La2IrO5 in I4/m by DFT (PBEsol) → volume of the unit cell (Z = 4) 460.5 Å³, volume per atom 14.39 Å³
Nb4AlSnC2 in P-6m2 by DFT (PBEsol) → unit-cell volume (Z = 1) 119.4 Å³
type-II clathrate Na3Si17 by DFT (r2SCAN) → cell volume V (Z = 8) 3187 Å³
PbZnTe2 in P3m1 by PET-OMat-S (machine-learned potential) → unit cell volume (Z = 2) 299.2 Å³
Tl2CuRhCl6 in I4/m by DFT (r2SCAN) → unit-cell volume (Z = 2) 460.4 Å³
LaPdCuCd in R3m by DFT (PBEsol) → unit cell volume (hexagonal axes) 249.9 Å³, number of atoms in the cell 12
Ag2B in P63/mmc by DFT (PBEsol) → unit cell volume 82.30 Å³, number of atoms in the cell 6
Tl2SrPbBr6 in R3 by DFT (r2SCAN) → unit cell volume (hexagonal axes, Z = 3) 1170 Å³
Nb3Ru4In in R-3m by DFT (PBEsol) → unit-cell volume (hexagonal axes, 24 atoms) 374.2 Å³
L12 TiPd3 by MACE-MPA-0 (machine-learned potential) → unit-cell volume 60.50 Å³, number of formula units Z 1
Be2W3O8 in P63mc by DFT (r2SCAN) → unit cell volume (Z = 2) 268.8 Å³, volume per atom 10.34 Å³
Hf4BeB7 in P-6m2 by DFT (r2SCAN) → unit cell volume (Z = 1) 122.0 Å³
Ag3CuCl4 in R-3m by PET-OMAD-S (machine-learned potential) → conventional cell volume (hexagonal axes, 24 atoms) 453.8 Å³, volume per atom 18.91 Å³
TaCo3 in Pmmn by EAM (force field) → volume of the conventional unit cell (Z = 2) 98.23 Å³
PbHfO3 in I4/m by SevenNet-l3i5 (machine-learned potential) → cell volume V (Z = 8) 710.3 Å³
AuGe in P63/mmc by AM05 → volume of the unit cell 77.04 Å³, number of formula units Z 2, volume per atom 19.26 Å³
Nb5Cr in Cmmm by SevenNet-l3i5 (machine-learned potential) → unit cell volume (12 atoms) 209.8 Å³, volume per atom 17.49 Å³
HfRh2Cu in P4/mmm by LAK → unit cell volume (4 atoms) 61.04 Å³, volume per atom 15.26 Å³
CaPbScIn in F-43m by PET-OMAD-S (machine-learned potential) → unit cell volume 401.9 Å³, number of atoms in the cell 16, volume per atom 25.12 Å³
LuRhPdGe2 in I-4m2 by DFT (r2SCAN) → unit cell volume (10 atoms) 173.0 Å³
BNO4 in P21 by r²SCAN+rVV10 → unit cell volume (Z = 2) 139.7 Å³
LaScAlBiO6 in Pm by DFT (PBEsol) → unit cell volume (Z = 1) 131.1 Å³, volume per atom 13.11 Å³
Ba2SeTe in P4/mmm by MS0 → unit cell volume (4 atoms) 162.8 Å³
BaY2FeO6 in R-3 by DFT (PBEsol) (remark: doubtful) → cell volume (hexagonal axes, Z = 3) 421.9 Å³, volume per atom 14.06 Å³